DFT results

tetragonal Cs3OsCl7 in P4/mbm, #127 | r2SCAN+rVV10 | E above hull 36 meV per atom | cohesive energy 3.49 eV/atom | mass per unit volume 4.01 g/cc | formation energy with SOC -1.672 eV/atom
monoclinic Rb3Mn2PaO8 in C2, #5 | r2SCAN+U | E above hull 157 meV per atom | mass per unit volume 4.88 g/cc | formation energy with SOC -2.300 eV/atom
TlDyTe2 in R-3m | r2SCAN+rVV10 (remark: 4f levels left out) | E above hull 0.0 meV per atom | mass per unit volume 7.62 g/cc | formation energy with SOC -1.198 eV/atom [experiment: density 7.39 g/cm³ (α-NaFeO2 type, X-ray density)]
N3SO2F in Cc | r2SCAN+rVV10 | E above hull 343 meV per atom | cohesive energy 3.94 eV/atom | mass per unit volume 2.18 g/cc
hexagonal strontium nitride bromide in P63/mmc, #194 | r2SCAN+rVV10 | E above hull 0.0 meV per atom | cohesive energy 4.10 eV/atom | mass per unit volume 4.62 g/cc
triclinic Li2SrMnCl8 in P-1, #2 | r2SCAN+U+rVV10 | E above hull 76 meV per atom | mass per unit volume 2.60 g/cc
Bi3AuO6 in P2/m | r2SCAN meta-GGA | E above hull 24 meV per atom | cohesive energy 3.75 eV/atom | mass per unit volume 9.87 g/cc | formation energy with SOC -0.885 eV/atom
Sm2CoMnO6 in P21/c | r2SCAN+U (remark: 4f levels left out) | E above hull 0.0 meV per atom | mass per unit volume 7.46 g/cc | total moment (4f moments not included) 6 μB per formula unit
orthorhombic barium metatantalate in Pmma, #51 | r2SCAN meta-GGA | E above hull 24 meV per atom | cohesive energy 7.15 eV/atom | mass per unit volume 7.78 g/cc | formation energy with SOC -3.256 eV/atom [experiment: BaTa2O6 (hexagonal, P6/mmm): density 7.65 g/cm³ (experimental density)]
orthorhombic La2OSBr2 in Pmc21, #26 | r2SCAN+rVV10 | E above hull 98 meV per atom | cohesive energy 5.68 eV/atom | mass per unit volume 5.11 g/cc
orthorhombic Cs4Cu2BiAs in Amm2, #38 | r2SCAN+rVV10 | E above hull 39 meV per atom | cohesive energy 2.52 eV/atom | mass per unit volume 5.30 g/cc | formation energy with SOC -0.387 eV/atom
monoclinic C12H14N2NiO4 in C2/c, #15 | r2SCAN+rVV10 | E above hull 146 meV per atom | cohesive energy 4.91 eV/atom | mass per unit volume 1.67 g/cc
orthorhombic Tl3BBr6 in Cmc21, #36 | r2SCAN+rVV10 | E above hull 58 meV per atom | cohesive energy 2.97 eV/atom | mass per unit volume 5.42 g/cc | formation energy with SOC -0.699 eV/atom
Fr4Cu3F10 in C2/m | r2SCAN meta-GGA | E above hull 4 meV per atom | mass per unit volume 6.49 g/cc | formation energy with SOC -2.382 eV/atom
pyrochlore Nd2Pt2O7 | r2SCAN meta-GGA (remark: 4f levels left out) | E above hull 0.0 meV per atom | mass per unit volume 9.26 g/cc | formation energy with SOC -2.120 eV/atom
elpasolite K2LiScF6 in Fm-3m, #225 | r2SCAN meta-GGA | E above hull 0.0 meV per atom | cohesive energy 4.87 eV/atom | mass per unit volume 3.03 g/cc